Computed values

Crystal	Space group	Functional	Computed gap of one spin [eV]
CsNiOs2O8	P-1	HSE06	3.91
RbMn3(CO3)4	R32	HSE06	5.82
AgPdIrO6	P-31c	HSE06	0.89
Sr16Ru15O48	P-1	HSE06	1.43